{"formula": "CdIInSe", "sg": "R3m, no. 160", "xc": "r2SCAN+rVV10", "unit cell volume (hexagonal axes, Z = 3) [Å³]": 405.1}
{"formula": "AgAuCl6Cs2", "sg": "I4/mcm, no. 140", "xc": "r2SCAN+rVV10", "unit cell volume [Å³]": 1184, "number of formula units Z": 4}
{"formula": "Ba7Cl16Pb", "sg": "Pmmm, no. 47", "xc": "r2SCAN+rVV10", "unit cell volume [Å³]": 761.5, "number of atoms in the cell": 24}
{"formula": "MgNbO3", "sg": "R-3, no. 148", "xc": "r²SCAN", "volume of the conventional unit cell (hexagonal axes, Z = 6) [Å³]": 331.5, "volume per atom [Å³]": 11.05}
{"formula": "O2RaSr", "sg": "P6_3/mmc, no. 194", "xc": "r²SCAN", "volume of the unit cell [Å³]": 158.2, "number of formula units Z": 2, "volume per atom [Å³]": 19.78}
{"formula": "NbO6Sr2Zr", "sg": "P4/mmm, no. 123", "xc": "r²SCAN", "unit-cell volume [Å³]": 137.4, "number of formula units Z": 1}
{"formula": "C3OZr4", "sg": "Pm-3m, no. 221", "xc": "r²SCAN", "volume of the conventional unit cell [Å³]": 102.2, "number of atoms in the cell": 8}
{"formula": "Cr5Ta", "sg": "Cmmm, no. 65", "xc": "GGA-PBEsol", "volume of the conventional unit cell [Å³]": 147.3, "number of formula units Z": 2}
{"formula": "O7TaY3", "sg": "Cmcm, no. 63", "xc": "GGA-PBEsol", "conventional cell volume (44 atoms) [Å³]": 570.5}
{"formula": "baddeleyite-type HfO2", "xc": "PET-OMAD-S+D3(BJ) (machine-learned potential)", "cell volume (12 atoms) [Å³]": 132.9}
{"formula": "O8Ra6Th", "sg": "Fm-3m, no. 225", "xc": "r²SCAN", "cell volume V [Å³]": 1441, "number of formula units Z": 4}
{"formula": "MoO6Pb3", "sg": "C2/c, no. 15", "xc": "HSE06", "unit cell volume [Å³]": 1470, "number of atoms in the cell": 80}
{"formula": "GeSi", "sg": "P-6m2, no. 187", "xc": "MACE-MPA-0 (machine-learned potential)", "cell volume (4 atoms) [Å³]": 87.34, "volume per atom [Å³]": 21.84}
{"formula": "Pt2Cu2AsPS4", "sg": "Cm", "xc": "r2SCAN+SOC", "unit cell volume (Z = 2) [Å³]": 340.5}
{"formula": "CrGa5Li5Mn4Te15", "sg": "Cm, no. 8", "xc": "r²SCAN", "unit cell volume [Å³]": 1825, "number of atoms in the cell": 60}
{"formula": "PdRu", "sg": "C2/m, no. 12", "xc": "GGA-PBEsol", "unit cell volume (Z = 4) [Å³]": 111.4, "volume per atom [Å³]": 13.92}